Simulation summary

monoclinic Mg2TaPt3Sb3 (space group Cc) by r2SCAN shifted to the HSE06 gap → real part of the refractive index at 589 nm with the electric field 11° off the a axis 4.31, refractive index for 589 nm light polarised parallel to the b-axis 4.45, n at 589 nm along the indicatrix axis 31° from the crystallographic c axis 4.57
hexagonal AlZr4InC2 (space group P-6m2), in the MgZr4InC2 lattice by r2SCAN+rVV10 → computed energy gap 0.00 eV
orthorhombic LiIO3 (space group Pna2_1), (010) surface plane, O termination above O by DFT-r2SCAN → surface energy 0.38 J/m²
rhombohedral MgCd4S2Te3 (space group R3m), (11-20) surface plane, 4.4 Å slab by DFT-HSE06 → surface electron affinity (EA) 3.19 eV
SrCuIn4 (space group Cmcm) by DFT-r2SCAN → 400–700 nm absorption cross section per volume of a sphere in water in the small-particle limit 13 μm²/μm³, 700–1350 nm absorption cross section per volume of a sphere in water in the small-particle limit 2.8 μm²/μm³
monoclinic Ba3Au2Sn2 (space group C2/m) by DFT-r2SCAN → second-order elastic constant C11 56.7 GPa, second-order elastic constant C12 27.9 GPa, second-order elastic constant C13 23.0 GPa, second-order elastic constant C22 49.9 GPa, second-order elastic constant C23 26.5 GPa, second-order elastic constant C33 61.1 GPa
Mn2MoO6 (space group P42/mnm) by r2SCAN+U → mass per unit volume 5.39 g cm⁻³, electronic density of states at the Fermi level N(E_F) 0.179 per eV per atom
cubic CsMnF3 by r2SCAN+U → upper limit of the phonon spectrum 434 cm^-1, highest LO phonon frequency at Γ 395 cm^-1, phonon band centre 191 cm^-1, Debye temperature θ_D from the average phonon frequency 366 K, maximum phonon gap 42 cm^-1, ZPVE 35.5 meV atom⁻¹
tetragonal Ni2RhPtSi2 (space group P4mm) by DFT-r2SCAN → reflectance at 450 nm 49 %, reflectance at 550 nm 51 %, reflectance at 633 nm 51 %, reflectance at 650 nm 52 %
CsKF3 (space group P21/m) by DFT-r2SCAN → distance to the convex hull 37 meV atom⁻¹, cohesive energy (E_coh) 3.20 eV/atom, mass per unit volume 3.65 g cm⁻³
cubic Sr3PBr3 (space group Pm-3m) by r2SCAN+D3(BJ)-ATM → low-frequency dielectric constant 9.6
cubic spinel ZnGa2O4 by vdW-DF2 → computed smallest direct band-gap energy E_g,dir 2.11 eV
rhombohedral InGaSSe2 (space group R3m) by PBEsol+D3 (remark: without LO-TO splitting) → ω_max(Γ) 396 cm^-1
monoclinic Sr2RuTaO6 (space group C2/m) by DFT-HSE06 → highest Ru on-site moment magnitude within atom-centered spheres 0.63 Bohr magnetons
monoclinic Tl2MnSb2Se6 (space group C2/m) by r2SCAN+rVV10 → net spin moment 0.29 μB/atom
orthorhombic HfCuB (space group Cmcm) by DFT-r2SCAN → Re ε_r at 633 nm wavelength 8.9, imaginary dielectric function ε_2(633 nm) 19